Computed values

r2SCAN+D4 predicts that AlBr<sub>4</sub>Cu (space group P-42c) has a volume of the conventional unit cell of 340.0 Å³, a number of atoms in the cell of 12 and a volume per atom of 28.33 Å³.
GGA-PBEsol predicts that AuSbTe2 (space group Amm2) has a volume of the conventional unit cell (8 atoms) of 209.3 Å³ and a volume per atom of 26.16 Å³.
r2SCAN+U gives LiNiO<sub>2</sub> (space group I4<sub>1</sub>/amd) a unit cell volume (Z = 4) of 132.0 Å³.
r2SCAN+D3(BJ) gives C22H14 (space group P-1) (remark: doubtful: the cell isn't fully relaxed) a unit-cell volume (72 atoms) of 647.7 Å³ and a volume per atom of 8.995 Å³.
GGA-PBE predicts that CuPt-type As<sub>2</sub>GaIn has a unit cell volume (hexagonal axes, 12 atoms) of 323.7 Å³.
r²SCAN gives Ba<sub>4</sub>GaZn<sub>3</sub> (space group Pmm2) a cell volume V (8 atoms) of 276.6 Å³ and a volume per atom of 34.57 Å³.
GGA-PBE gives Cr<sub>4</sub>InMn (space group P6<sub>3</sub>mc) a volume of the conventional unit cell (Z = 2) of 160.3 Å³ and a volume per atom of 13.36 Å³.
GGA-PBEsol gives BaCP2 (space group R-3m) a cell volume V (hexagonal axes) of 402.2 Å³ and a number of formula units Z of 3.